Calculated properties

At the r2SCAN+rVV10 level, tetragonal Rb3HgCl5 (No. 140) shows an energy above the convex hull of 28 meV atom⁻¹, an E_coh of 2.90 eV atom⁻¹, a calculated density of 3.82 g/cm3 and a DFT+SOC formation energy of -1.816 eV atom⁻¹.
According to rev-vdW-DF2, tetragonal LuCuSb2 (No. 129) has a calculated density of 9.17 g/cm3, a decomposition energy (negative if stable) of 18 meV atom⁻¹ and a DOS at the Fermi level of 0.33 per eV per atom.
At the GGA-PBEsol level, orthorhombic ordered V5Ge1.5Si1.5 (No. 42) (wavelength: 800, thickness: 10) shows a CIE 1976 colour parameter b* of 2, a CIE 1976 a,b chroma of 2, a solar absorptance of a flat surface of 41 %, a visible light transmittance of a film 10 nm thick of 19 %, a width of the photon-energy range with indefinite permittivity of 0.00 eV and a variation of reflectance R with polarisation at 800 nm of 0 points.
At the r²SCAN level, monoclinic Y4Cu2Ga5 (No. 10) shows a spectral width of the indefinite-permittivity range of 0.00 eV and an average interband ε₂ between 800 and 2500 nm of 36.